Simulation summary

formula & space group & method & result \\
\hline
rhombohedral HgScCl$_3$ (mercury scandium chloride) & R$\bar{3}$, no. 148 & r2SCAN+rVV10 shifted to the HSE06 gap & n(E ⊥ c) at 589 nm 2.11; c-axis refractive index at 589 nm 2.05 \\
orthorhombic AgBrCl$_3$Tl$_2$ & Amm2, no. 38 & r2SCAN+rVV10 shifted to the HSE06 gap & real part of the refractive index for E ∥ a at 589 nm 1.99; refractive index at 589 nm for light polarized along b 2.21; c-axis refractive index at 589 nm 2.23 \\
BaPbBe2F8 & C2/m & r2SCAN shifted to the HSE06 gap with spin–orbit coupling & refractive index n at 5° from [100] (λ = 589 nm) 1.53; refractive index at 589 nm for light polarized along b 1.54; refractive index at 589 nm for light polarized nearly perpendicular to the ab plane 1.56 \\
trigonal F$_6$HfHg$_3$Se$_2$ & P$\bar{3}$m1, no. 164 & r2SCAN shifted to the HSE06 gap & n(E ⊥ c) at 589 nm 2.13; c-axis refractive index at 589 nm 2.02 \\
monoclinic Br$_2$I$_4$PtTl$_2$ & C2/m, no. 12 & r2SCAN+rVV10 shifted to the HSE06 gap & n (λ = 589 nm, E nearly ⊥ bc) 2.99; principal index of refraction at λ = 589 nm with vibration direction 4° from c 3.39; refractive index at 589 nm for light polarized along b 3.45 \\
NpO(SO4) & C2/c & r2SCAN shifted to the HSE06 gap & refractive index at 589 nm for light polarized along b 1.66; RI (589 nm, ⊥ bc plane) 1.67; c-axis refractive index at 589 nm 2.01 \\
monoclinic RaN (radium nitride) & C2/m, no. 12 & r2SCAN+rVV10 shifted to the HSE06 gap & n(589 nm, E nearly ⊥ ac) 2.67; principal index of refraction at λ = 589 nm with vibration direction 18° from c 3.11; refractive index n at 20° from [100] (λ = 589 nm) 3.39 \\
orthorhombic C$_5$H$_9$FN$_2$O$_3$ & P2$_1$2$_1$2$_1$, no. 19 & r2SCAN+rVV10 shifted to the HSE06 gap & real part of the refractive index for E ∥ a at 589 nm 1.62; refractive index at 589 nm for light polarized along b 1.52; c-axis refractive index at 589 nm 1.55 \\
orthorhombic CsCuScF$_6$ (cesium copper scandium fluoride) & Imma, no. 74 & r2SCAN shifted to the HSE06 gap & real part of the refractive index for E ∥ a at 589 nm 1.50; refractive index at 589 nm for light polarized along b 1.44; c-axis refractive index at 589 nm 1.46 \\
KBiVCl6 & P-31c & r2SCAN+U+rVV10 shifted to the HSE06 gap & n(E ⊥ c) at 589 nm 1.93; c-axis refractive index at 589 nm 1.86 \\
monoclinic K$_3$SmTb$_2$O$_6$ (potassium samarium terbium oxide) & C2/m, no. 12 & r2SCAN shifted to the HSE06 gap & index of refraction at 589 nm for light polarized perpendicular to the ab-plane 1.79; real part of the refractive index for E ∥ a at 589 nm 1.87; refractive index at 589 nm for light polarized along b 1.87 \\
triclinic C$_{14}$H$_{13}$ClN$_2$PdS & P$\bar{1}$, no. 2 & r2SCAN+rVV10 shifted to the HSE06 gap & refractive index n at 25° from [100] (λ = 589 nm) 1.72; n (λ = 589 nm, E at 26° to b) 2.27; principal index of refraction at λ = 589 nm with vibration direction 40° from c 3.02 \\
monoclinic CsLiZn$_2$H$_6$ (cesium lithium zinc hydride) & C2/c, no. 15 & r2SCAN shifted to the HSE06 gap & RI (589 nm, ⊥ bc plane) 1.71; refractive index at 589 nm for light polarized along b 1.73; c-axis refractive index at 589 nm 1.78 \\
NiGa2MoO6 & C2/c & r2SCAN+U shifted to the HSE06 gap & refractive index n at 25° from [100] (λ = 589 nm) 2.10; n (λ = 589 nm, E at 20° to b) 2.12; principal index of refraction at λ = 589 nm with vibration direction 25° from c 2.36 \\
monoclinic TlZnInCl$_4$ (thallium zinc indium chloride) & P2$_1$/m, no. 11 & r2SCAN+rVV10 shifted to the HSE06 gap & refractive index at 589 nm for light polarized along b 2.04; n (λ = 589 nm, E nearly ⊥ bc) 2.07; principal index of refraction at λ = 589 nm with vibration direction 7° from c 2.12 \\
rhombohedral ClH$_2$Sc & R$\bar{3}$m, no. 166 & r2SCAN+rVV10 shifted to the HSE06 gap & n(E ⊥ c) at 589 nm 2.26; c-axis refractive index at 589 nm 2.37 \\
rhombohedral Cs$_2$K$_3$CuSb$_2$ (cesium potassium copper antimonide) & R$\bar{3}$m, no. 166 & r2SCAN+rVV10 shifted to the HSE06 gap & n(E ⊥ c) at 589 nm 3.04; c-axis refractive index at 589 nm 3.80 \\
triclinic C$_{14}$H$_{20}$N$_6$NiS$_4$ & P$\bar{1}$, no. 2 & r2SCAN+rVV10 shifted to the HSE06 gap & refractive index n at 20° from [100] (λ = 589 nm) 1.59; principal index of refraction at λ = 589 nm with vibration direction 20° from c 2.20; n (λ = 589 nm, E at 36° to b) 2.31 \\
Cs3RbAg2P2 & Pm & r2SCAN+rVV10 shifted to the HSE06 gap & refractive index n at 33° from [100] (λ = 589 nm) 2.57; principal index of refraction at λ = 589 nm with vibration direction 51° from c 3.30; refractive index at 589 nm for light polarized along b 3.44 \\
monoclinic AgO$_6$TeZr & C2/c, no. 15 & r2SCAN shifted to the HSE06 gap & refractive index at 589 nm for light polarized along b 2.33; principal index of refraction at λ = 589 nm with vibration direction 42° from c 2.46; refractive index n at 44° from [100] (λ = 589 nm) 4.08 \\
rhombohedral ScTaV$_2$O$_6$ (scandium tantalum vanadium oxide) & R3, no. 146 & r2SCAN+U shifted to the HSE06 gap & n(E ⊥ c) at 589 nm 2.61; c-axis refractive index at 589 nm 2.53 \\
monoclinic C$_2$LaO$_6$Tl & C2/c, no. 15 & r2SCAN shifted to the HSE06 gap & principal index of refraction at λ = 589 nm with vibration direction 22° from c 1.72; refractive index at 589 nm for light polarized along b 1.84; refractive index n at 45° from [100] (λ = 589 nm) 1.87 \\
monoclinic BaNiPuO$_6$ (barium nickel plutonium oxide) & P2$_1$/c, no. 14 & r2SCAN+U shifted to the HSE06 gap & principal index of refraction at λ = 589 nm with vibration direction 5° from c 2.25; n (λ = 589 nm, E nearly ⊥ bc) 2.58; refractive index at 589 nm for light polarized along b 2.60 \\
monoclinic Ba$_2$(C$_2$HO$_4$)$_2$(C$_2$O$_4$)·2H$_2$O & P2$_1$/c, no. 14 & r2SCAN+rVV10 shifted to the HSE06 gap & refractive index at 589 nm for light polarized nearly perpendicular to the ab plane 1.55; refractive index n at 10° from [100] (λ = 589 nm) 1.61; refractive index at 589 nm for light polarized along b 1.66 \\